Simulation summary

Sr2YSbO6 [P21/c, No. 14], missing O atom (V(O)), atomic position 4e: 0.19, 0.02, 0.27
functional: HSE06
remark: further charges may be stable
E(2+/+) - E_VBM: 2.82 eV
E_CBM - E(2+/+): 2.95 eV
E(+/0) - E_VBM: 2.83 eV
E_CBM - E(+/0): 2.94 eV

Cs2CdSn3Se8 (cesium cadmium tin selenide) [P212121, No. 19], missing Cd atom (V(Cd))
functional: r2SCAN+rVV10 with HSE06 band edges
remark: further charges may be stable
E(2+/+) - E_VBM: 0.41 eV
E_CBM - E(2+/+): 1.60 eV
E(+/0) - E_VBM: 0.48 eV
E_CBM - E(+/0): 1.54 eV
E(0/2−) - E_VBM: 1.57 eV
E_CBM - E(0/2−): 0.44 eV

gamma-BWO, Bi self-interstitial (Bi(i))
functional: DD-RSH-CAM
E(5+/3+) - E_VBM: 1.55 eV
E_CBM - E(5+/3+): 2.40 eV
E(3+/+) - E_VBM: 3.10 eV
E_CBM - E(3+/+): 0.85 eV

GaAlO3 (gallium aluminum oxide) [Pna21, No. 33], Si at the Al position (Si(Al)), Wyckoff site 4a, x = 0.18, y = 0.47, z = 0.2
functional: r2SCAN with HSE06 band edges
E(+/0) - E_VBM: 5.26 eV
E_CBM - E(+/0): 0.02 eV

Ba3Lu4O9 (barium lutetium oxide) [R3, No. 146], F at the O position (F(O)), Wyckoff 9b, (x, y, z) = (0.0, 0.54, 0.58)
functional: HSE06
E(+/0) - E_VBM: 4.63 eV
E_CBM - E(+/0): 0.46 eV

SrSc2(SeO3)4 [P-1, No. 2], La at the Sr position (La(Sr))
functional: HSE06
E(+/−) - E_VBM: 3.43 eV
E_CBM - E(+/−): 2.20 eV
E(−/3−) - E_VBM: 4.07 eV
E_CBM - E(−/3−): 1.55 eV

okayamalite (Ca2SiB2O7), missing Ca atom (V(Ca))
functional: DD-RSH-CAM
E(−/2−) - E_VBM: 3.76 eV
E_CBM - E(−/2−): 6.03 eV

AgBi3O2(PO4)2 [P1, No. 1], F at the O position (F(O)), Wyckoff site 1a, x = 0.82, y = 0.35, z = 0.01
functional: HSE06
remark: further charges may be stable
E(+/−) - E_VBM: 3.01 eV
E_CBM - E(+/−): 0.71 eV

CdZnS2 [Pmc21], Zn vacancy
functional: HSE06
E(2+/0) - E_VBM: 0.75 eV
E_CBM - E(2+/0): 1.87 eV
E(0/2−) - E_VBM: 1.03 eV
E_CBM - E(0/2−): 1.59 eV

Sr2In2O5 [C2/m], Li on Sr's site
functional: r2SCAN with HSE06 band edges
remark: further charges may be stable
E(0/−) - E_VBM: 1.04 eV
E_CBM - E(0/−): 2.00 eV

Cu3PSe4 [I-42m], Br on Se's site
functional: r2SCAN with HSE06 band edges
remark: further charges may be stable
E(0/−) - E_VBM: 0.06 eV
E_CBM - E(0/−): 0.89 eV

amorphous HfSiO4, As on Si's site, mean over sites
functional: r2SCAN
remark: the same calculation in HSE06 failed its lab check; a learned potential made the glass
E(+/0) - E_VBM: 2.70 eV
E(0/−) - E_VBM: 1.15 eV
E(+/−) - E_VBM: 1.93 eV